First-principles data

1. tetragonal Cs2PuBr4 in I4/mmm: r²SCAN+U total magnetic moment per atom 0.86 μB per atom
2. monoclinic HfO2 in P21/c, interstitial K: r²SCAN with HSE06 band edges (remark: further charges may be stable) number of unpaired spins in charge state +1 0.00, number of unpaired spins in charge state 0 1
3. rhombohedral LaZnAsO (10-14) in R-3m, ZnO termination above LaAs: DFT (r2SCAN) mean tensile surface stress (τ11 + τ22)/2 0.4 N/m
4. tetragonal AgCu2GaTe4 in I-42m, biaxially strained by +1% in the (001) plane: DFT-PBEsol atomic volume 26.9 Å3/atom
5. Cu2Ti3W(PO4)6 in P1: r²SCAN+U shifted to the HSE06 gap theoretical absorption edge offset above Eg 0.06 eV, lowest photon energy with direct absorption coefficient α_dir ≥ 10 μm⁻¹ 2.02 eV, direct-transition absorption coefficient α(589 nm) 10 per μm, theoretical maximum power conversion efficiency of a 0.5 μm thick solar cell from direct absorption 27.3 %
6. orthorhombic (H3O)HSO4 in P212121: r²SCAN+rVV10 average Bader charge of H 0.68 e, average Bader charge of S 4.07 e, average Bader charge of O -1.36 e
7. rhombohedral Ba3CaPdO6 in R-3c: DFT (r2SCAN) energy spacing of the two uppermost valence bands 0.14 eV
8. FeCoPtNi5 in Pmm2: PET-OMat-S (machine-learned potential) lowest optical phonon frequency at Γ (imaginary shown as negative) 118.2 cm⁻¹
9. triclinic C12H11NO6 in P-1: r²SCAN+rVV10 shifted to the HSE06 gap refractive index at 589 nm for light polarized at 36° to b 1.56, refractive index (589 nm, 53° from c) 1.90, refractive index (589 nm, 41° from c) 2.34
10. monoclinic Zr5NbC5 in C2/m: DFT-PBEsol K0 219 GPa
11. monoclinic Zr2HfNbSe8 in C2/m, biaxially strained by +2% in the (100) plane: rVV10 lowest optical phonon frequency at Γ (imaginary shown as negative) 51.85 cm⁻¹
12. hexagonal TiCuGe in P-62m: DFT (r2SCAN) atomic volume 14.5 Å3/atom